Pt₇InGe₂ (space group I4/mmm, No. 139) / r²SCAN / cell volume V (Z = 2) 327.8 Å³ / volume per atom 16.39 Å³
BaCeMn2O6 (space group P4/mmm) / PBEsol / unit cell volume (Z = 1) 114.8 Å³
In₃BN₄ (space group Imm2, No. 44) / HSE06 / unit cell volume (16 atoms) 212.8 Å³
In₂NAs (space group P3m1, No. 156) / SevenNet-l3i5 (machine-learned potential) / cell volume V 87.46 Å³ / number of formula units Z 1 / volume per atom 21.86 Å³